First-principles data

We ran r2SCAN+SOC on cubic perovskite PbRbCl<sub>3</sub> and found that its calculated VBM–CBM gap is 1.13 eV.

We ran r2SCAN+rVV10 on Ga2SnBi2 (I4/mmm) and found that its mass per unit volume is 8.72 g/cc, its formation energy with respect to competing phases is 176 meV atom⁻¹, its E<sub>coh</sub> is 2.75 eV/atom and its DOS at the Fermi level is 0.44 per eV per atom.

We ran r2SCAN on YMgZn4 (P6/mmm) and found that its width of the hyperbolic frequency range is 0.00 eV and its ⟨ε<sub>2</sub>^inter⟩ (800–2500 nm) is 38.

When Mo<sub>3</sub>NaRbO<sub>10</sub> (Pnma) is calculated with r2SCAN, the Pugh ratio (K/G) is 1.95, the longitudinal wave speed c<sub>L</sub> is 3.96 km s⁻¹, the sound velocity v<sub>T</sub> (shear mode) is 2.19 km s⁻¹, the v<sub>m</sub> is 2.44 km s⁻¹, the θ<sub>Debye</sub> is 295 K and the κ<sub>ph</sub>,min is 0.76 W m⁻¹ K⁻¹.

We ran r2SCAN on ZnBa<sub>2</sub>GeSi<sub>2</sub> (Fmmm) and found that its calculated VBM–CBM gap is 0.00 eV.

We ran r2SCAN+rVV10 with HSE06 band edges on the orthorhombic Y<sub>3</sub>TaO<sub>7</sub>(110)/t-ZrO<sub>2</sub>(101) heterointerface and found that its valence-band offset (Y<sub>3</sub>TaO<sub>7</sub> minus ZrO<sub>2</sub>) is 0.738 eV and its conduction-band offset (Y<sub>3</sub>TaO<sub>7</sub> minus ZrO<sub>2</sub>) is 0.111 eV.

We ran r2SCAN on Y2Fe2Rh2IrB4 (Fmmm) and found that its V<sub>zz</sub> at the Y nucleus is 7.28 ×10²¹ V/m², its yttrium electric field gradient (EFG) asymmetry parameter is 0.86, its V<sub>zz</sub> at the Fe nucleus is -7.47 ×10²¹ V/m², its V<sub>zz</sub> at the Rh nucleus is -9.75 ×10²¹ V/m² and its rhodium electric field gradient (EFG) asymmetry parameter is 0.99.

We ran r2SCAN+rVV10 on GaInTe (Cmcm) and found that its formation energy per atom is -0.20 eV/atom.